Calculated properties

Formula, Symmetry, Functional, Result
C3H12N12O2, P-1, r²SCAN+rVV10, electron mass (at 6° from b) 4.4 m_e; electron mass (at 12° from the normal to the bc plane) 18 m_e
sodium erbium plutonium sulfide Na3Er2PuS6, C2/m, r²SCAN, electron mass (at 13° from a) 37 m_e; electron mass (along b) 49 m_e
lanthanum zinc palladium oxide La2ZnPdO6, P2_1/c, r²SCAN, electron mass (along b) 1.2 m_e; electron mass (at 9° from c) 1.5 m_e; electron mass (at 9° from the normal to the bc plane) 1.5 m_e
strontium chromium oxide SrCr2O4, Pnma, r²SCAN+U, electron mass (along b) 1.4 m_e; electron mass (along c) 2.1 m_e; electron mass (along a) 9.8 m_e